Calculated properties

HSE06 gives MgZnGeO4 (P4122) a conventional cell volume of 287.3 Å³ and a number of formula units Z of 4.